DFT results

With r²SCAN, we obtain for monoclinic Ti7Ta5C9 (titanium tantalum carbide) (Cm, No. 8) a net magnetic moment of 0.00 μB/formula unit.
Calculations on rhombohedral Lu3TlAs2S2 (R-3m, No. 166) with rev-vdW-DF2 yield a net magnetic moment of 0.00 μB/formula unit.